Calculated properties

Within GGA-PBEsol, Al3InN3As (No. 160) (ε_biax = +1.5% in the (0001) plane, all other strains zero) is found to have a lowest q = 0 optical phonon frequency ν_opt (minus sign if imaginary) of 73.21 1/cm.
Within Stillinger-Weber (force field), Zn2Cd3Se4Te (No. 8) (at 4 GPa) is found to have a lowest q = 0 optical phonon frequency ν_opt (minus sign if imaginary) of 58.79 1/cm.
TiHfSi2O8 (No. 21) (-0.75% [010] uniaxial strain) was studied in r²SCAN, where its lowest q = 0 optical phonon frequency ν_opt (minus sign if imaginary) equals 123.5 1/cm, its average lattice thermal conductivity at 300 K equals 5.823 W m⁻¹ K⁻¹ and its average lattice thermal conductivity of the isotopically pure crystal at 300 K equals 5.832 W m⁻¹ K⁻¹.
Within r²SCAN, MgCa4Te5 (No. 71) (ε_biax = +2% in the (001) plane, all other strains zero) is found to have a lowest q = 0 optical phonon frequency ν_opt (minus sign if imaginary) of -80.43 1/cm, a direction-averaged optical dielectric constant of 6.101 and an isotropically averaged refractive index n(λ → ∞) of 2.470.
Within GGA-PBEsol, In2AlP2As (I-4m2) (+0.8% biaxial strain in the (001) plane) is found to have a lowest q = 0 optical phonon frequency ν_opt (minus sign if imaginary) of 57.25 1/cm, an average lattice thermal conductivity at 300 K of 18.84 W m⁻¹ K⁻¹, a lattice thermal conductivity perpendicular to the c axis at 300 K of 21.95 W m⁻¹ K⁻¹ and an average lattice thermal conductivity of the isotopically pure crystal at 300 K of 18.87 W m⁻¹ K⁻¹.
Ti3Ag4 (I4/mmm) was studied in PET-OMat-S (machine-learned potential), where its lowest q = 0 optical phonon frequency ν_opt (minus sign if imaginary) equals 82.01 1/cm.
Within PET-OMat-S (machine-learned potential), Bi2SnZn (No. 122) is found to have a lowest q = 0 optical phonon frequency ν_opt (minus sign if imaginary) of 33.65 1/cm.
Ni4Nb (No. 87) was studied in PET-OMat-S (machine-learned potential), where its lowest q = 0 optical phonon frequency ν_opt (minus sign if imaginary) equals 170.2 1/cm.